Calculated properties

Formula, Symmetry, System, Theory, Result
SrLaAgTe2S, Cmcm, -, r2SCAN with spin–orbit coupling, undoped conductivity over relaxation time (600 K) 5.2e-05 ×10¹⁸ per Ω m s; undoped conductivity over relaxation time (900 K) 0.0041 ×10¹⁸ per Ω m s
NaLi2BiBr6, "R3, no. 146", -, hybrid DFT (HSE06), calculated band gap 4.15 eV
HfTi2Pt4Sb4 (110), "I-42m, no. 121", "Pt-terminated, with Ti2Sb2 beneath, from the bulk band edges", DFT (r2SCAN), surface ionization energy 4.77 eV
In2Ga2As3Sb, "P3m1, no. 156", "(0001) biaxial strain, ε = -0.5%", hybrid DFT (HSE06), calculated band gap 0.00 eV